With HSE, we obtain for Zn in place of Ge or Si at the interface of Si on Si0.75Ge0.25(001) (1.66×10¹⁴ per cm²) (remark: the alloy is an ordered stand-in) a bulk-to-interface segregation energy ΔE_seg (Si0.75Ge0.25 bulk reference) of -0.07 eV, an energy of segregation from the silicon interior to the interface of -0.33 eV and an E(solute in Si) − E(solute in Si0.75Ge0.25) of 0.26 eV. Calculations on Zn in place of Ga or In at the interface of In0.25Ga0.75N on GaN(0001) (2.85×10¹⁴ per cm²) with HSE yield a bulk-to-interface segregation energy ΔE_seg (GaN bulk reference) of -0.13 eV, a bulk-to-interface segregation energy ΔE_seg (In0.25Ga0.75N bulk reference) of 0.03 eV, a partition energy in In0.25Ga0.75N relative to GaN of -0.15 eV and a change in the band discontinuities ΔEv and ΔEc (In0.25Ga0.75N minus GaN) of 0.15 eV. With HSE, we obtain for Pd(001)/GaAs(001) interface with Be on the Ga site (areal density 1.56 × 10¹⁴ cm⁻²) (remark: a nearly equal site gives another shift; the reference site may not be converged; a lone dopant may differ; an idealized interface; the same calculation in r2SCAN failed its lab check on Si and Ge) a bulk-to-interface segregation energy ΔE_seg (GaAs bulk reference) of -0.62 eV. With r²SCAN, we obtain for Bi-for-Si substitution at the TiSi2(111)/Si(001) interface, TiSi2 in the C54 phase (areal density 1.12 × 10¹⁴ cm⁻²) (remark: an idealized interface; this method failed its lab check) an energy of segregation from the silicon interior to the interface of -1.05 eV, an energy change on moving the dopant from bulk C54-phase TiSi2 to the interface of -1.79 eV, a partition energy between C54-TiSi2 and Si (E in C54-TiSi2 minus E in Si) of 0.74 eV and an n-SBH shift relative to the undoped interface of -0.01 eV. Calculations on Sn substituting for Si at the NiSi2(001)/Si(001) interface (areal density 1.69 × 10¹⁴ cm⁻²) with HSE (remark: an idealized interface; the same calculation in r2SCAN failed its lab check) yield an energy of segregation from the silicon interior to the interface of -0.03 eV, a bulk-to-interface segregation energy ΔE_seg (NiSi2 bulk reference) of -0.72 eV, an impurity energy in bulk NiSi2 relative to bulk silicon of 0.69 eV and an n-SBH shift relative to the undoped interface of -0.03 eV. Calculations on B in place of Si at the interface of ScSi(010) on Si(001) (1.69×10¹⁴ per cm²) with r²SCAN (remark: another sort of site lies lower; a nearly equal site gives another shift; the reference site may not be converged; a lone dopant may differ; an idealized interface; this method failed its lab check) yield an energy of segregation from the silicon interior to the interface of -1.01 eV, a bulk-to-interface segregation energy ΔE_seg (ScSi bulk reference) of -1.37 eV and an impurity energy in bulk ScSi relative to bulk silicon of 0.36 eV. With r²SCAN, we obtain for H interstitial at the Ti(0001)/4H-SiC(0001) interface (areal density 3.05 × 10¹⁴ cm⁻²) (remark: the contact is strongly strained; the reference site may not be converged; an idealized interface; this method failed its lab check on Si and Ge) a segregation energy E_seg referenced to 4H-SiC bulk (negative = favors interface) of -3.56 eV, an energy of segregation from the titanium interior to the interface of -0.12 eV and a transfer energy of the impurity from bulk 4H-SiC to bulk Ti of -3.44 eV. Calculations on Sb substituting for Si at the MoSi2(001)/Si(110) interface (areal density 0.8 × 10¹⁴ cm⁻²) with r²SCAN (remark: the contact is strongly strained; the reference site may not be converged; an idealized interface; this method failed its lab check) yield an energy of segregation from the silicon interior to the interface of -0.90 eV and a bulk-to-interface segregation energy ΔE_seg (MoSi2 bulk reference) of -1.79 eV.